{"formula": "Sc2Ga2InN5", "sg": "No. 71", "xc": "vdW-DF2", "cell volume (20 atoms) [Å³]": 238.9, "volume per atom [Å³]": 11.95}
{"formula": "Al3Si", "sg": "No. 194", "xc": "MACE-MPA-0 (machine-learned potential)", "unit-cell volume [Å³]": 124.0, "number of atoms in the cell": 8, "volume per atom [Å³]": 15.49}